{"formula": "CsCl-type RuTi", "case": "holes in the valence band", "xc": "r2SCAN with spin–orbit coupling", "remark": "The undoped crystal's own electrons and holes change the coefficient by 10 μV/K or more up to 10²¹ per cm³ at 300 K, up to 10²¹ at 600 K and up to 10²¹ at 900 K, and the second set's often at heavier doping and lower temperature too. Those values hang on the overlap, and on giving electrons and holes the same relaxation time. HSE06 gives these bands no gap", "Seebeck coefficient (1e+18 cm⁻³ doping, 600 K) [uV/K]": 7, "Seebeck coefficient (1e+19 cm⁻³ doping, 600 K) [uV/K]": 7, "Seebeck coefficient (1e+20 cm⁻³ doping, 600 K) [uV/K]": 7, "Seebeck coefficient (1e+21 cm⁻³ doping, 600 K) [uV/K]": 7}
{"formula": "LiHoS2", "sg": "R-3m", "case": "holes", "xc": "r2SCAN with spin–orbit coupling", "Seebeck coefficient (1e+18 cm⁻³ doping, 600 K) [uV/K]": 655, "Seebeck coefficient (1e+19 cm⁻³ doping, 600 K) [uV/K]": 457, "Seebeck coefficient (1e+20 cm⁻³ doping, 600 K) [uV/K]": 262, "Seebeck coefficient (1e+21 cm⁻³ doping, 600 K) [uV/K]": 108}
{"formula": "ZnCaGe", "sg": "P6̄m2, no. 187", "case": "free carriers (electrons)", "xc": "HSE06 with spin–orbit coupling", "Seebeck coefficient (1e+18 cm⁻³ doping, 600 K) [uV/K]": -10, "Seebeck coefficient (1e+19 cm⁻³ doping, 600 K) [uV/K]": -10, "Seebeck coefficient (1e+20 cm⁻³ doping, 600 K) [uV/K]": -11, "Seebeck coefficient (1e+21 cm⁻³ doping, 600 K) [uV/K]": -13}
{"formula": "CaZnAsO₄F", "sg": "C2/c, no. 15", "case": "free carriers (electrons)", "xc": "r2SCAN with spin–orbit coupling", "Seebeck coefficient (1e+18 cm⁻³ doping, 600 K) [uV/K]": -474, "Seebeck coefficient (1e+19 cm⁻³ doping, 600 K) [uV/K]": -279, "Seebeck coefficient (1e+20 cm⁻³ doping, 600 K) [uV/K]": -110}